Ir8PdZnB6 (Pmmm) by r²SCAN => σ_abs/V for a small spherical nanoparticle in water at λ = 400–700 nm 14 μm²/μm³, σ_abs/V for a small spherical nanoparticle in water at λ = 700–1350 nm 6.6 μm²/μm³
Ag2HgSnTe2S2 (C2), hole carriers by r²SCAN with spin–orbit coupling (remark: The undoped crystal's own electrons and holes change the coefficient by 10 μV/K or more up to 10¹⁸ per cm³ at 300 K, up to 10¹⁹ at 600 K and up to 10²⁰ at 900 K, and the second set's often at heavier doping and lower temperature too. Those values, of which some even have their sign reversed, hang on the gap, and on giving electrons and holes the same relaxation time. r2SCAN usually makes a gap too narrow. HSE06 gives these bands a gap of 0.58 eV) => thermoelectric power at 900 K and a carrier density of 1e+18 cm⁻³ -96 uV/K, thermoelectric power at 900 K and a carrier density of 1e+19 cm⁻³ -9 uV/K, thermoelectric power at 900 K and a carrier density of 1e+20 cm⁻³ 283 uV/K, thermoelectric power at 900 K and a carrier density of 1e+21 cm⁻³ 151 uV/K
ScTaCo2Sb2 (Pmn2_1) by r²SCAN => elastic constant C44 79.7 GPa, elastic constant C55 78.8 GPa, elastic constant C66 103 GPa
Ni5Co2Cu4 (Cm) by r²SCAN => volume per atom 11 Å³/atom
Mg3VO4 (P2/c) by r²SCAN+U => B/G 1.35, longitudinal sound velocity 9.11 km s⁻¹, transverse speed of sound 5.57 km s⁻¹, Debye-averaged speed of sound 6.15 km s⁻¹, Debye temperature θD 864 K, glass limit of κ_lat 2.5 W m-1 K-1
Rb2Li2ThO4 (C2/m), (010) biaxial strain, ε = +1.5% by rMS-RPBEl (remark: doubtful: the cell isn't fully relaxed) => volume per atom 17 Å³/atom
cadmium hexacyanoosmate(II) (Cd2Os(CN)6) (P-31m) by r²SCAN => convex hull distance ΔE_hull 114 meV atom⁻¹, cohesive energy per atom 5.54 eV atom⁻¹, density ρ 4.09 g/cm^3, DFT+SOC formation energy 0.105 eV atom⁻¹
sulfuric anhydride (SO3) (P2_1/c) by DD-r²SCANH => calculated largest energy gap near the Fermi level 9.997 eV, calculated gap between the highest occupied and lowest unoccupied levels 9.997 eV
La2Pt3ZnGa4 (P-4m2) by r²SCAN => product of resistivity and electron mean free path along the least favourable axis 34.5 ×10⁻¹⁶ Ω m²
caesium metavanadate (CsVO3) (Pbcm), hole carriers by r²SCAN with spin–orbit coupling (remark: The holes are so heavy that they may hop rather than move in bands, which the calculation assumes) => thermoelectric power at 900 K and a carrier density of 1e+18 cm⁻³ 873 uV/K, thermoelectric power at 900 K and a carrier density of 1e+19 cm⁻³ 675 uV/K, thermoelectric power at 900 K and a carrier density of 1e+20 cm⁻³ 476 uV/K, thermoelectric power at 900 K and a carrier density of 1e+21 cm⁻³ 276 uV/K
CaGa2SnO6 (R3) by r²SCAN => convex hull distance ΔE_hull 79 meV atom⁻¹, cohesive energy per atom 5.03 eV atom⁻¹, density ρ 5.86 g/cm^3, DFT+SOC formation energy -2.224 eV atom⁻¹
Pt5AlGe (P4/mmm) by r²SCAN-L => electronic DOS in a window of about ±0.2 eV centered on the Fermi energy 0.470 states/eV per atom
ReH2Br6 (P2_1/c) by r²SCAN+rVV10 => density of states effective mass for electrons 7.9 m_0, conduction band effective density of states Nc at 300 K 5.6e+20 cm^-3, separation between the lowest conduction band and the next one of the same spin 0.00 eV, hole effective mass 7.7 m_0, valence band DOS mass 7.2 m_0, NV (300 K) 4.8e+20 cm^-3
Sc3Co8In (P3m1) by r²SCAN => In-site Vzz 1.56 ×10²¹ V/m², indium electric field gradient (EFG) asymmetry parameter 0.00, magnitude of CQ(In) 29.1 MHz, highest zero-field quadrupole resonance frequency of the In nuclei 4.84 MHz
amorphous tungsten-oxygen (25 at.% W and 75 at.% O), Re atom occupying a W site, mean value for the sites sampled by r²SCAN (remark: the same calculation in HSE06 failed its lab check; a learned potential made the glass) => transition level ε(+1/0) measured from the VBM 2.02 eV, transition level ε(0/-1) measured from the VBM 2.56 eV, transition level ε(-1/-2) measured from the VBM 2.64 eV, transition level ε(0/-2) measured from the VBM 2.60 eV
monolayer WSe2 on ZrSiTe by r²SCAN+rVV10 => unrelaxed separation energy per unit area 0.292 J/m², interfacial spacing 3.586 Å, WF of the contact 4.910 eV, vacuum level change (sheet-covered minus bare surface) -0.002 eV